According to HSE06, MgZrAg (P4/nmm) has a theoretical band gap E_g of 0.00 eV.